DFT (r2SCAN) run on Hf3Os2AgBi (I4/mmm) finished: unit-cell volume = 566.7 Å³, number of formula units Z = 4
DFT (PBEsol) run on Sc5Co4Cu (P4/mmm) finished: unit-cell volume = 149.1 Å³, number of atoms in the cell = 10, volume per atom = 14.91 Å³
PET-OMat-S (machine-learned potential) run on zinc-blende NbN (F-43m) finished: unit-cell volume = 109.8 Å³, number of formula units Z = 4
BEEF-vdW run on rutile osmium dioxide finished: unit-cell volume = 66.18 Å³, number of formula units Z = 2